Computed values

r²SCAN with independent particles and HSE06's gap, at 589 nm predicts that Hg<sub>3</sub>BO<sub>3</sub> [No. 167] has a birefringence at 589 nm, if that lies below the direct gap of 0.444 and a refractive index at 589 nm, if that lies below the direct gap of 2.27.